- Hf2Se in P63/mmc: r²SCAN+rVV10, from the optical spectrum ħω_p (Drude) 2.29 eV
- orthorhombic LiCaGa intermetallic in #62, wavelength: 350, thickness: 10: PBEsol, from the optical spectrum ħω_p (Drude) 3.52 eV